Simulation summary

Task: estimate the r2SCAN+rVV10 result for NaLiGe2N2 (space group P63/mmc).
Answer: unit-cell volume (12 atoms) 156.2 Å³ and volume per atom 13.02 Å³